compound	symmetry	case	method	result
Cu2NiF9	C2	-	r2SCAN+U	electron effective mass along [100] 7.2 m_0; electron effective mass along [010] 7.3 m_0
(100)-oriented Cd7Cu16CaSi8S32 surface	Cm	-	r²SCAN	E_surf 0.2 J/m2
(10-11)-oriented zeta′-SnAu5 surface	-	terminated by Sn over Au	r²SCAN	work function φ 4.5 eV
Cs2CeBi2S6	C2/m	-	r2SCAN+rVV10 shifted to the HSE06 gap	calculated excess of the optical onset over the energy gap 0.42 eV; absorption threshold for vertical transitions at α = 10 μm⁻¹ 2.98 eV; direct contribution to the absorption coefficient at 589 nm 0.00 per μm; ideal solar conversion efficiency of a 0.5 micron thick PV cell without phonon-assisted absorption 12.1 %
hafnium tetrafluoride	P2_1/c	-	r²SCAN	distance between the nearest hafnium and fluorine atoms 2.03 Å
Tl3ZnAsSe4	P1	biaxially strained by -1% in the (001) plane	GGA-PBEsol	average volume per atom 28 Å3/atom
MnGeAsO	P4/nmm	-	r2SCAN+rVV10	Im ε_inter at ħω = 0.5 eV 20; Im ε_inter at ħω = 0.75 eV 20; Im ε_inter at ħω = 1 eV 7.9; Im ε_inter at ħω = 1.25 eV 5.5; Im ε_inter at ħω = 1.5 eV 4.9; Im ε_inter at ħω = 2 eV 7.9
Zr2AuGa	I4/mmm	-	GGA-PBEsol	wavenumber of the lowest-lying optical phonon at the Brillouin zone centre (negative if imaginary) 90.28 cm⁻¹; basal-plane resistivity due to electron-phonon scattering at room temperature 23.05 uOhm cm; phonon resistivity ρ_ph parallel to c at room temperature 47.37 uOhm cm; EPC constant λ 0.650; electronic mean free path ℓ at room temperature 3.371 nm
Hf3TiMo4N4	I4mm	-	r²SCAN	bulk modulus B 266 GPa
ATO-type aluminum phosphate	-	-	r²SCAN	conduction-band effective mass 0.62 m_0
Cu2AlTeSe2	Cmc21	(100) surface, 5.9 Å film	HSE	D(E) averaged from about 0.2 eV below to about 0.2 eV above E_F 0.714 states/eV per atom
Cu3NbTi4	P4/mmm	-	MACE-MPA-0 (machine-learned potential)	G_VRH 23.42 GPa; Young's modulus (Voigt–Reuss–Hill average) 65.62 GPa; c11 127.8 GPa; c12 122.3 GPa; c13 98.82 GPa; c33 112.9 GPa